Formula & Space group & Theory & Remark & Result & expt. \\
\hline
rubidium indium tantalum bromide RbIn₂TaBr₈ & P2/m, no. 10 & r2SCAN+rVV10 & - & calculated minimum vertical gap between the valence and conduction bands 0.59 eV; calculated energy gap including spin-orbit interaction 0.53 eV & - \\
CuSe6Br2 & P-1 & DFT-HSE06 & - & calculated minimum vertical gap between the valence and conduction bands 1.25 eV & - \\
Cs6WAs4 & P-43m & DFT-HSE06 & - & calculated minimum vertical gap between the valence and conduction bands 0.46 eV & - \\
beta-GaS & P63/mmc & DFT-HSE06 & - & calculated minimum vertical gap between the valence and conduction bands 2.71 eV; calculated energy gap including spin-orbit interaction 2.40 eV & smallest direct gap 2.83 eV (single crystal, 298 K, peak position, possibly excitonic, reflection peak), band gap 2.53 eV \\
CsPrP₄O₁₂ & P2₁, no. 4 & DFT-HSE06 & 4f levels left out & calculated minimum vertical gap between the valence and conduction bands 7.18 eV & - \\
Mn₂GeCl₆ & C2/m, no. 12 & DFT-HSE06 & - & calculated minimum vertical gap between the valence and conduction bands 4.37 eV & - \\
SrBe4SnO7 & P63mc & DFT-HSE06 & - & calculated minimum vertical gap between the valence and conduction bands 6.28 eV; calculated energy gap including spin-orbit interaction 6.28 eV & - \\
C₁₀H₂₂N₄O₁₀ & C2, no. 5 & DFT-HSE06 & - & calculated minimum vertical gap between the valence and conduction bands 4.50 eV; calculated energy gap including spin-orbit interaction 4.44 eV & - \\
C₃H₁₀HgI₃N & P2₁/c, no. 14 & r2SCAN+rVV10 & - & calculated minimum vertical gap between the valence and conduction bands 2.52 eV; calculated energy gap including spin-orbit interaction 2.29 eV & - \\
C₂₈H₃₇N₃O₉ & P1, no. 1 & DFT-HSE06 & - & calculated minimum vertical gap between the valence and conduction bands 3.03 eV; calculated energy gap including spin-orbit interaction 3.03 eV & - \\
barium cadmium diphosphate & P1̄, no. 2 & DFT-HSE06 & - & calculated minimum vertical gap between the valence and conduction bands 5.79 eV; calculated energy gap including spin-orbit interaction 5.71 eV & - \\
Rb2Ba6Sb5HO & I4/mcm & DFT-HSE06 & - & calculated minimum vertical gap between the valence and conduction bands 1.60 eV; calculated energy gap including spin-orbit interaction 1.42 eV; calculated minimum vertical band gap in the presence of SOC 1.55 eV & - \\
cesium copper palladium oxide Cs₂CuPdO₄ & Amm2, no. 38 & DFT-HSE06 & - & calculated minimum vertical gap between the valence and conduction bands 1.60 eV & - \\
lithium manganese antimonide LiMnSb & P4/nmm, no. 129 & DFT-HSE06 & - & calculated minimum vertical gap between the valence and conduction bands 1.80 eV; calculated energy gap including spin-orbit interaction 1.19 eV & - \\
chalcopyrite silver thioaluminate & I4̄2d, no. 122 & B3LYP & - & calculated minimum vertical gap between the valence and conduction bands 3.41 eV & band gap 3.13 eV (chalcopyrite) \\
radium strontium lead oxide RaSrPb₂O₆ & Pmc2₁, no. 26 & DFT-HSE06 & - & calculated minimum vertical gap between the valence and conduction bands 0.88 eV; calculated energy gap including spin-orbit interaction 0.86 eV; calculated minimum vertical band gap in the presence of SOC 0.86 eV & - \\